rhombohedral CdInAsS [R3m] / AM05 / frequency of the lowest Γ-point optical mode (negative values denote imaginary frequencies): 43.29 cm⁻¹
rhombohedral Al$_{2}$NP [R3m] / DFT (PBEsol) / frequency of the lowest Γ-point optical mode (negative values denote imaginary frequencies): 72.63 cm⁻¹
rhombohedral FeNiO$_{3}$ [R$\bar{3}$] / CHGNet 0.3.0 (machine-learned potential) / frequency of the lowest Γ-point optical mode (negative values denote imaginary frequencies): 106.0 cm⁻¹
monoclinic CsHS [P2$_{1}$/m], -1% isotropic strain within the (010) plane / DFT (PBEsol) / frequency of the lowest Γ-point optical mode (negative values denote imaginary frequencies): 10.98 cm⁻¹ / one-third of the trace of the high-frequency dielectric tensor: 3.008 / long-wavelength refractive index n$_{∞}$ averaged over polarisation directions: 1.734
cubic perovskite SrFeO$_{3}$ / SOGGA / frequency of the lowest Γ-point optical mode (negative values denote imaginary frequencies): 167.2 cm⁻¹
tetragonal Ni$_{3}$Zn [P4/mmm] / HSE06 hybrid DFT / frequency of the lowest Γ-point optical mode (negative values denote imaginary frequencies): 152.3 cm⁻¹
orpiment (As$_{2}$S$_{3}$) [P2$_{1}$/c] / r2SCAN+D3(BJ) / frequency of the lowest Γ-point optical mode (negative values denote imaginary frequencies): 25.32 cm⁻¹
orthorhombic Sc$_{2}$Zn$_{4}$AlGa$_{3}$ [C222], cell parameters taken from Y$_{2}$Zn$_{4}$AlGa$_{3}$ / DFT (PBEsol) / frequency of the lowest Γ-point optical mode (negative values denote imaginary frequencies): 21.28 cm⁻¹
orthorhombic TiSi$_{4}$C$_{5}$ [Imm2] / r2SCAN meta-GGA / frequency of the lowest Γ-point optical mode (negative values denote imaginary frequencies): 184.5 cm⁻¹ / average lattice thermal conductivity at 300 K: 128.5 W/m·K / direction-averaged lattice contribution to the thermal conductivity at 300 K with every element isotopically pure: 142.4 W/m·K
TiSe$_{2}$, 2D sheet / DFT (PBEsol) / frequency of the lowest Γ-point optical mode (negative values denote imaginary frequencies): 136.2 cm⁻¹
trigonal KMgBiBr$_{6}$ [P312] / DFT-LDA / frequency of the lowest Γ-point optical mode (negative values denote imaginary frequencies): 15.18 cm⁻¹ / one-third of the trace of the high-frequency dielectric tensor: 3.937 / long-wavelength refractive index n$_{∞}$ averaged over polarisation directions: 1.984 / birefringence n$_{∥}$ − n$_{⊥}$ relative to the optic axis: -0.154
triclinic Cs$_{2}$Sb$_{2}$STe$_{2}$Se [P1], cell parameters taken from Rb$_{2}$Sb$_{2}$STe$_{2}$Se / DFT (PBEsol) / frequency of the lowest Γ-point optical mode (negative values denote imaginary frequencies): 17.26 cm⁻¹
Si4C3Ge [P-43m], at 6 GPa / r2SCAN meta-GGA (remark: metallic, and in good metals electrons carry most of the heat; the lattice part leaves out scattering by electrons, so may be too high) / frequency of the lowest Γ-point optical mode (negative values denote imaginary frequencies): 213.4 cm⁻¹ / average lattice thermal conductivity at 300 K: 82.49 W/m·K / direction-averaged lattice contribution to the thermal conductivity at 300 K with every element isotopically pure: 97.36 W/m·K
Pb2GeSn [P3m1] / r2SCAN meta-GGA / frequency of the lowest Γ-point optical mode (negative values denote imaginary frequencies): 20.26 cm⁻¹
hexagonal Ti$_{3}$Ir$_{2}$NiAl$_{3}$ [P$\bar{6}$2m], +4.5% isotropic strain within the (0001) plane / MACE-MPA-0 (machine-learned potential) / frequency of the lowest Γ-point optical mode (negative values denote imaginary frequencies): 58.42 cm⁻¹
trigonal Zr$_{2}$C [P$\bar{3}$m1], cell parameters taken from Nb$_{2}$C / SevenNet-l3i5 (machine-learned potential) / frequency of the lowest Γ-point optical mode (negative values denote imaginary frequencies): 189.4 cm⁻¹
trigonal Ca$_{3}$Mg$_{2}$Cu$_{2}$As$_{4}$ [P$\bar{3}$m1], cell parameters taken from Sr$_{3}$Mg$_{2}$Cu$_{2}$As$_{4}$ / HSE06 hybrid DFT / frequency of the lowest Γ-point optical mode (negative values denote imaginary frequencies): 49.50 cm⁻¹
orthorhombic BaHgSe$_{2}$ [Amm2], -1% uniaxial deformation along [100] / DFT (PBEsol) / frequency of the lowest Γ-point optical mode (negative values denote imaginary frequencies): 24.96 cm⁻¹ / one-third of the trace of the high-frequency dielectric tensor: 8.279 / long-wavelength refractive index n$_{∞}$ averaged over polarisation directions: 2.877
2H-CuGaO$_{2}$ / DFT (PBEsol) / frequency of the lowest Γ-point optical mode (negative values denote imaginary frequencies): 52.26 cm⁻¹ / average lattice thermal conductivity at 300 K: 27.99 W/m·K / κ$_{ph}$(300 K) perpendicular to the c axis: 20.69 W/m·K / lattice thermal conductivity κ$_{L}$ along c at 300 K: 42.60 W/m·K / direction-averaged lattice contribution to the thermal conductivity at 300 K with every element isotopically pure: 28.57 W/m·K
monoclinic LiHSe [Cc], uniaxially strained by +1.6% along [001], zero transverse strain / HSE06 hybrid DFT / frequency of the lowest Γ-point optical mode (negative values denote imaginary frequencies): 78.48 cm⁻¹
tetragonal YNiHgGe$_{2}$ [I$\bar{4}$m2] / DFT (PBEsol) / frequency of the lowest Γ-point optical mode (negative values denote imaginary frequencies): 26.42 cm⁻¹
monoclinic BaAu$_{2}$SnS$_{2}$Se$_{2}$ [C2] / HSE06 hybrid DFT / frequency of the lowest Γ-point optical mode (negative values denote imaginary frequencies): 33.10 cm⁻¹
rhombohedral InSbTe$_{3}$ [R3m], shear strain of +1.5% between the [1$\bar{1}$00] and [0001] directions / r2SCAN+D3(BJ) / frequency of the lowest Γ-point optical mode (negative values denote imaginary frequencies): 34.51 cm⁻¹
YScIn2N4 [R-3m] / MACE-MPA-0 (machine-learned potential) / frequency of the lowest Γ-point optical mode (negative values denote imaginary frequencies): 67.38 cm⁻¹
hexagonal LaInO$_{3}$ [P6$_{3}$/mmc] / r2SCAN meta-GGA / frequency of the lowest Γ-point optical mode (negative values denote imaginary frequencies): 70.89 cm⁻¹ / one-third of the trace of the high-frequency dielectric tensor: 4.179 / long-wavelength refractive index n$_{∞}$ averaged over polarisation directions: 2.044 / birefringence n$_{∥}$ − n$_{⊥}$ relative to the optic axis: -0.025
monoclinic SrBi$_{2}$O$_{4}$ [C2/m], -2% uniaxial deformation along [001] / PET-MAD-S 1.6+D3(BJ) (machine-learned potential) / frequency of the lowest Γ-point optical mode (negative values denote imaginary frequencies): 35.64 cm⁻¹
orthorhombic CaAl$_{2}$Te$_{2}$Se$_{2}$ [Pnc2] / r2SCAN meta-GGA / frequency of the lowest Γ-point optical mode (negative values denote imaginary frequencies): 30.28 cm⁻¹ / one-third of the trace of the high-frequency dielectric tensor: 6.046 / long-wavelength refractive index n$_{∞}$ averaged over polarisation directions: 2.459
In2Te5 [C2/m] / r2SCAN+D3(BJ) / frequency of the lowest Γ-point optical mode (negative values denote imaginary frequencies): 32.32 cm⁻¹
TiWZn4 [F-43m] / DFT (PBEsol) / frequency of the lowest Γ-point optical mode (negative values denote imaginary frequencies): 83.83 cm⁻¹
SrMg2Bi2 [I4/mmm] / SevenNet-l3i5+D3(BJ) (machine-learned potential) / frequency of the lowest Γ-point optical mode (negative values denote imaginary frequencies): 34.47 cm⁻¹
trigonal LiSnSb [P3m1] / vdW-DF-C09 (remark: doubtful: it relaxed to a cell whose proportions differ from the given one's by over 8%) / frequency of the lowest Γ-point optical mode (negative values denote imaginary frequencies): 136.8 cm⁻¹
orthorhombic InGa$_{3}$P$_{3}$As [Amm2], -1% uniaxial deformation along [001] / DFT (PBEsol) / frequency of the lowest Γ-point optical mode (negative values denote imaginary frequencies): 56.87 cm⁻¹